Fe4AlSi3 (space group P4/mmm), (101)-oriented surface, outermost layer AlSi, subsurface 2 Fe and, on the other side, outermost layer 2 Fe, subsurface 2 Si
functional: r2SCAN
mean specific surface energy: 3.10 J/m2
tensile surface stress averaged over both faces and all in-plane directions: 3.5 N/m

Sr2Rh4GaSb3 (space group P-4m2), (001)-oriented surface, outermost layer half a plane of Sr, subsurface Rh and, on the other side, outermost layer half a plane of Sr, subsurface Sb
functional: r2SCAN
mean specific surface energy: 1.11 J/m2
tensile surface stress averaged over both faces and all in-plane directions: 0.5 N/m

C14 WBe2 (space group P63/mmc), (0001) surface, ending in 3 Be over W and, on the other side, ending in W over Be
functional: r2SCAN
mean specific surface energy: 3.17 J/m2
tensile surface stress averaged over both faces and all in-plane directions: 2.0 N/m

GdCu4In (space group F-43m), (110)-oriented surface, outermost layer 2 Cu, subsurface GdCu2In and, on the other side, outermost layer GdCu2In, subsurface 2 Cu
functional: r2SCAN
mean specific surface energy: 1.55 J/m2
tensile surface stress averaged over both faces and all in-plane directions: 1.3 N/m

MnCrF4 (space group P21/c), (100) surface, ending in F over Cr and, on the other side, ending in F over Mn
functional: r2SCAN+U
mean specific surface energy: 0.57 J/m2
energy of the lowest unoccupied surface state below the CBM: 0.72 eV
tensile surface stress averaged over both faces and all in-plane directions: 2.2 N/m

ordered BaHf0.25Ti0.75O3 (space group I4mm), (110)-oriented surface, outermost layer half a plane of O, subsurface Ba2Ti2O2 and, on the other side, outermost layer half a plane of O, subsurface Ba2HfTiO2
functional: r2SCAN
mean specific surface energy: 1.35 J/m2
filled surface-state level above Ev: 0.67 eV
tensile surface stress averaged over both faces and all in-plane directions: 0.3 N/m

ordered Mg0.5Zn0.5SiAs2 (space group I-4), (101)-oriented surface, outermost layer As, subsurface Zn and, on the other side, outermost layer Mg, subsurface As
functional: r2SCAN
mean specific surface energy: 0.96 J/m2
tensile surface stress averaged over both faces and all in-plane directions: 2.0 N/m

ordered TiGe0.25Si0.75 (space group P21/m), (001)-oriented surface, outermost layer half a plane of Ge, subsurface Si and, on the other side, outermost layer half a plane of Ge, subsurface Ti
functional: r2SCAN
mean specific surface energy: 2.29 J/m2
tensile surface stress averaged over both faces and all in-plane directions: 2.2 N/m